## cubic NiSi2 [Fm-3m, no. 225]
DFT-PBEsol results
total spin moment: 0.00 μB per formula unit

## hexagonal RhMo2Te4 [P63/mmc, no. 194]
r2SCAN+rVV10 results
net magnetic moment: 0.00 μB per formula unit

## monoclinic ScMoO4 [C2/m, no. 12]
r2SCAN+rVV10 results
magnetic moment: 0.00 μB per formula unit

## tetragonal Ce2HfN2S2 [I4/mmm, no. 139]
hybrid DFT (HSE06) results
remark: another spin order may be lower
magnetic moment: 2.00 μB per formula unit

## NdLuO3 [Pnma]
DFT (r2SCAN) results
remark: 4f moments left out
magnetic moment per formula unit: 0.00 μB

## triclinic CuHgBe2InTe5 [P1, no. 1]
hybrid DFT (HSE06) results
total magnetic moment: 0.00 μB per formula unit

## TiGeO3 [R-3]
DFT (r2SCAN) results
total magnetic moment per formula unit: 0.00 μB

## tetragonal Li6VBr7Cl [I4mm, no. 107]
DFT (LDA) results
remark: another spin order may be lower
magnetic moment: 3.0 μB/formula unit

## orthorhombic Mg2ZnN2 [Pnnm, no. 58]
hybrid DFT (HSE06) results
net moment per formula unit: 0.00 μB

## Ti2GeC MAX phase
DFT-PBEsol results
net magnetic moment: 0.00 μB per formula unit

## tetragonal Sn2GeSi [I-42d, no. 122]
HSEsol results
net moment: 0.00 μB per formula unit

## trigonal RbNaMoF6 [P312, no. 149]
PBEsol+SOC results
remark: another spin order may be lower
net magnetic moment: 2.00 μB/formula unit

## tetragonal Rb2MnF5Br [I4mm, no. 107]
r2SCAN+rVV10 results
remark: another spin order may be lower
total magnetic moment: 3.00 μB/formula unit

## orthorhombic Fe5Ni7 [Cmmm, no. 65]
DFT (r2SCAN) results
remark: another spin order may be lower
net magnetic moment: 19.12 μB per formula unit

## orthorhombic CdNiO2 [Pmmm, no. 47]
LAK results
net magnetic moment: 0.00 μB/formula unit

## orthorhombic Co2(TeO3)F2 [Pnma, no. 62]
r2SCAN+U results
magnetic moment per formula unit: 0.00 μB

## hexagonal Sr2CuZnSi2 [P-6m2, no. 187]
DFT (r2SCAN) results
net moment: 0.00 μB per formula unit

## rhombohedral COS [R3m, no. 160]
r2SCAN+rVV10 results
magnetic moment: 0.00 μB per formula unit

## monoclinic CaZn2O3 [Cc, no. 9]
DFT (r2SCAN) results
magnetic moment: 0.00 μB/formula unit

## cubic Ca3Ga4MoO12 [Ia-3, no. 206]
DFT (LDA) results
magnetic moment: 0.00 μB/formula unit

## MgGa2Ge2O8 [P21/c]
hybrid DFT (HSE06) results
total magnetic moment per formula unit: 0.00 μB

## hexagonal K2NaSb [P63/mmc, no. 194]
DFT (r2SCAN) results
total magnetic moment: 0.00 μB/formula unit

## KNa2Sb [Fm-3m]
DFT (r2SCAN) results
net magnetic moment per formula unit: 0.00 μB

## Mn2Co8Al3In3 [Pm]
DFT-PBEsol results
remark: another spin order may be lower
magnetic moment: 9.47 μB/formula unit

## tetragonal LiBaNbO4 [I-4, no. 82]
hybrid DFT (HSE06) results
total magnetic moment: 0.00 μB per formula unit

## hexagonal WSi2N4 [P63/mmc, no. 194]
DFT (r2SCAN) results
net moment: 0.00 μB per formula unit

## tetragonal FeCoPd4Be6 [P4/mmm, no. 123]
DFT (r2SCAN) results
magnetic moment: 0.00 μB per formula unit

## T1-phase NaNbO3 [Cmcm, no. 63]
DFT-PBE results
magnetic moment: 0.00 μB/formula unit

## orthorhombic AgAuSe [Fmmm, no. 69]
hybrid DFT (HSE06) results
magnetic moment: 0.00 μB/formula unit

## hexagonal MgCoMn3O8 [P63mc, no. 186]
DFT-PBEsol results
remark: not the ground state
total spin moment: 12.00 μB/formula unit

## orthorhombic CaLa5Sn3 [Pnma, no. 62]
DFT (r2SCAN) results
magnetic moment: 5.0 μB/formula unit

## monoclinic Sr2GeTe2Se2 [P21/m, no. 11]
r2SCAN+rVV10 results
magnetic moment: 0.00 μB/formula unit